Simulation summary

DFT (LDA) gives ScGe₂SbSeS₄ (space group Cm, #8) a cell volume V of 387.8 Å³ and a number of formula units Z of 2.